Simulation summary

HSE06+D3 gives C6H8N10O10 (P-1) (+1% biaxial strain in the (001) plane) a longest distance from H to its first shell of neighbours of 1.029 Å and a strain normal to the (001) plane of -1.458 %.
r2SCAN predicts that MnP-type palladium monosilicide (No. 62) has a plasma energy (a) of 6.1 eV, a plasma energy (b) of 5.3 eV and a plasma energy (c) of 4.9 eV.
r2SCAN gives hexagonal SmMgPd (No. 189) a states at the Fermi level of 0.76 per eV per atom.
r2SCAN gives tetragonal Ti4TaN5 (No. 87) a shear modulus of 195 GPa and a Young's modulus of 482 GPa.
PBEsol gives wurtzite gallium(III) phosphide a bulk modulus of 85 GPa. Experimentally, GaP (cubic, F-43m) has a bulk modulus of 89 GPa.
r2SCAN predicts that tetragonal La2MgNi4As3 (No. 115) has an interband ε2 (0.5 eV) of 59, an interband ε2 (0.75 eV) of 27, an interband ε2 (1 eV) of 20, an interband ε2 (1.25 eV) of 18, an interband ε2 (1.5 eV) of 13 and an interband ε2 (2 eV) of 15.
r²SCAN+SOC gives orthorhombic Cu2MnSe4 (No. 74) an orbital moments (spins along a, Mn) of 0.020 μB.
HSE06+SOC predicts that hole carriers in orthorhombic Tl2AlF5 (No. 63) has a Seebeck coefficient at 600 K (doping 1e+18 per cm³) of 628 μV/K, a Seebeck coefficient at 600 K (doping 1e+19 per cm³) of 430 μV/K, a Seebeck coefficient at 600 K (doping 1e+20 per cm³) of 239 μV/K and a Seebeck coefficient at 600 K (doping 1e+21 per cm³) of 86 μV/K.